DFT results

[revPBE] Ba2CoWO6 in Fm-3m (remark: in its own antiferromagnetic order): total magnetic moment per formula unit = 0.00 μB
[N12] Co6Pd in I4/mmm (remark: another spin order may be lower): total magnetic moment = 9.93 μB per formula unit
[GGA-PBEsol] tetragonal TiNiCo5 in P4/mmm, No. 123 (remark: another spin order may be lower): total spin moment = 7.24 μB/formula unit
[r2SCAN meta-GGA] orthorhombic Sc2ZrTc in Cmcm, No. 63: magnetic moment = 0.00 μB/formula unit
[r2SCAN meta-GGA] Tl2RhF5 in P4/mmm: magnetic moment = 0.00 μB per formula unit
[r2SCAN meta-GGA] tetragonal Cs2MoBr5I in I4mm, No. 107 (remark: another spin order may be lower): total magnetic moment per formula unit = 2.00 μB
[r2SCAN meta-GGA] hexagonal ScAs in P-6m2, No. 187: net magnetic moment = 0.00 μB per formula unit
[r2SCAN+rVV10] Ruddlesden-Popper Rb3Cd2Cl7: magnetic moment = 0.00 μB per formula unit
[r2SCAN meta-GGA] cubic Fe3NiH in Pm-3m, No. 221: magnetic moment = 8.68 μB/formula unit
[r2SCAN+rVV10] RbBi2IF6 in Imm2: net moment per formula unit = 0.00 μB
[r2SCAN+U] Sr8PbCu7F32 in Immm (remark: the magnetic order is undecided): magnetic moment = 1.00 μB per formula unit
[r2SCAN+D4] monoclinic Ta2VO3(AsO4)3 in P2/c, No. 13: net magnetic moment = 0.00 μB per formula unit